{"compound": "tetragonal B1 Cu1 O2", "space_group": "I-42d", "system": "indium-on-boron substitution, 1 in 10", "method": "DFT (r2SCAN)", "energy of substitution [eV]": 3.2}
{"compound": "InGaPAs", "space_group": "P2221", "system": "Se substituting for As, 1 in 8", "method": "DFT-PBEsol", "energy of substitution [eV]": 0.2}
{"compound": "MgAgAs-type TiPtGe", "system": "strontium-on-titanium substitution, 1 in 8", "method": "hybrid DFT (HSE06)", "remark": "doubtful: it includes the strain energy of another functional's geometry", "energy of substitution [eV]": 3.4}
{"compound": "rock-salt InP", "space_group": "Fm-3m", "system": "Sn substituting for P, 1 in 27", "method": "hybrid DFT (HSE06)", "remark": "doubtful: it includes the strain energy of another functional's geometry", "energy of substitution [eV]": 0.5}
{"compound": "orthorhombic Au1 Cu1 Ga2 La1", "space_group": "Cmme", "system": "lithium-on-gold substitution, 1 in 6", "method": "hybrid DFT (HSE06)", "remark": "doubtful: it includes the strain energy of another functional's geometry", "energy of substitution [eV]": 0.4}
{"compound": "1T-SiTe2", "system": "iodine-on-tellurium substitution, 1 in 36", "method": "rev-vdW-DF2", "remark": "doubtful: it includes the strain energy of another functional's geometry", "energy of substitution [eV]": -0.8}
{"compound": "RhTe6Br3", "space_group": "R-3c", "system": "S substituting for Br, 1 in 12", "method": "r2SCAN+D3(BJ)", "energy of substitution [eV]": 1.6}
{"compound": "triclinic Mg3 S2 Te4 Zn3", "space_group": "P1", "system": "bismuth-on-magnesium substitution (next to 2 S and 2 Te), 1 in 9", "method": "hybrid DFT (HSE06)", "energy of substitution [eV]": 3.4}